Simulation summary

At the r²SCAN level, Al₄Sr₃ (No. 63) shows an energy above hull of 87 meV/atom, a cohesive energy of 3.02 eV/atom, a states at Fermi level of 0.60 per eV per atom, an unenhanced Sommerfeld coefficient of 9.87 mJ/(mol K²) and a density of 3.01 g/cm³.